PBEsol predicts that Ag1 Au3 Mg2 Sr2 Zn2 (space group C2, no. 5) has a cell volume (20 atoms) of 435.4 Å³ and a volume per atom of 21.77 Å³.